Simulation summary

ZnBe₂S₃ in Fdd2 was studied in DFT (r2SCAN), where its shear modulus equals 55 GPa and its Young's modulus equals 138 GPa. Within r2SCAN+rVV10, AgZnBi in C2/m is found to have a shear modulus of 17.7 GPa, a Young's modulus of 48.1 GPa, a Poisson ratio of 0.36, a density of 9.53 g/cm³, a hydrostatic bulk modulus of 53.7 GPa and a universal anisotropy index of 1.8. Ta6CN2 in P-31m was studied in DFT (r2SCAN), where its shear modulus equals 140 GPa, its Young's modulus equals 362 GPa, its Poisson ratio equals 0.30, its density equals 15.5 g/cm³, its hydrostatic bulk modulus equals 295 GPa and its universal anisotropy index equals 0.45. Within DFT (r2SCAN), Hf₂Au in I4/mmm is found to have a shear modulus of 65.4 GPa, a Young's modulus of 170 GPa, a Poisson ratio of 0.30, a density of 15.1 g/cm³, a hydrostatic bulk modulus of 144 GPa and a universal anisotropy index of 0.65.